Simulation summary

Formula	Space group	System	Method	Result
Fe₂BeSi	P4/mmm, #123	-	r²SCAN	spin polarization of the current (negative for minority spin) 0.0 %; lowest Drude plasma frequency in any crystal direction 4.75 eV; ωp (maximum over directions) 6.49 eV; ρ × λ 7.8 10⁻¹⁶ Ω m²; ρλ figure of merit along the optimum axis 5.4 10⁻¹⁶ Ω m²; resistivity scaling figure of merit ρ0 × λ (worst axis) 10.0 10⁻¹⁶ Ω m²
D022 TaAl3	I4/mmm	at 9 GPa	PBEsol	out-of-plane (c-axis) ρλ product 44.13 10⁻¹⁶ Ω m²
spinel Cu₂GeO₄	-	-	constrained RPA (on PBEsol's bands without spin)	Hubbard parameter U of the frontier d bands in the constrained random-phase approximation 2.4 eV; U/W for the frontier d manifold in the constrained random-phase approximation 1.98; ratio (cost of electron transfer between two ions)/(orbital broadening by hopping) 2.04
K₃GdF₆	P-3m1, #164	-	r2SCAN+rVV10	ρ 3.77 g/cm³; cohesive energy Ec 4.80 eV per atom
Ge₂As₂Te₅	Cm, #8	-	r2SCAN+rVV10	formation energy from the elements 0.0 eV per atom
HfAu	P4/nmm, #129	-	PBE	ρ 15.85 g/cm³; E_hull (compound itself excluded from the hull) -27 meV per atom; cohesive energy Ec 5.27 eV per atom; density of states at the Fermi level 0.51 per eV per atom
LiNbO3-type FeScO₃	-	-	a switching path (energies and Berry phases in r2SCAN+U)	intrinsic coercive field 32.7 MV/cm
RbAu (rubidium auride)	P6₃/mmc, #194	-	HSE06	computed VBM–CBM gap 0.0 eV